Y₂Rh₂Sn₃ (#12) | r2SCAN | states at the Fermi level: 0.56 per eV per atom
Sc₂ZrP₃ (#62) | r2SCAN | states at the Fermi level: 0.23 per eV per atom
SrScAs (#139) | r2SCAN+rVV10 | states at the Fermi level: 0.54 per eV per atom
V2CrNi (P4/mmm) | r2SCAN | states at the Fermi level: 0.53 per eV per atom
CuTi₂Se₄ (#227) | r2SCAN | states at the Fermi level: 0.47 per eV per atom
Mg₂Pt₃Sb (#166) | r2SCAN | states at the Fermi level: 0.37 per eV per atom
V₇Se₁₂ (#12) | r2SCAN+rVV10 | states at the Fermi level: 0.30 per eV per atom
Y4ScRh5 (P4/mmm) | r2SCAN | states at the Fermi level: 0.41 per eV per atom
Ca₂Ag₅Zn₂ (#123) | r2SCAN | states at the Fermi level: 0.36 per eV per atom
La₃Mg₂Zn (#65) | r2SCAN | states at the Fermi level: 1.04 per eV per atom
Ca₂PtZn₃ (#194) | r2SCAN | states at the Fermi level: 0.48 per eV per atom
Hf3Pd2AuAl3 (P-62m) | r2SCAN | states at the Fermi level: 0.46 per eV per atom
Ca4RhPt (C2/c) | r2SCAN | states at the Fermi level: 0.45 per eV per atom
HoPdGe (Pmmn) | r2SCAN | states at the Fermi level: 0.30 per eV per atom
Ta₂Ru₅SnB₂ (#127) | r2SCAN | states at the Fermi level: 0.29 per eV per atom
LaY2Sb3 (P-3m1) | r2SCAN+rVV10 | states at the Fermi level: 0.11 per eV per atom
La₄P₂TeS (#10) | r2SCAN+rVV10 | states at the Fermi level: 0.41 per eV per atom
NiPd (#63) | r2SCAN | states at the Fermi level: 1.28 per eV per atom
Y₂Pd₅Pt₅ (#47) | r2SCAN | states at the Fermi level: 0.77 per eV per atom
K₄LiPa₃Se₈ (#166) | r2SCAN+rVV10 | states at the Fermi level: 0.41 per eV per atom
La₈As₃NS₃ (#166) | r2SCAN+rVV10 | states at the Fermi level: 0.48 per eV per atom
Ba2RhAu3Sn4 (P-4m2) | r2SCAN | states at the Fermi level: 0.56 per eV per atom
CrNb₃S₆ (#182) | r2SCAN | states at the Fermi level: 0.13 per eV per atom
YIrPdGe₂ (#119) | r2SCAN | states at the Fermi level: 0.49 per eV per atom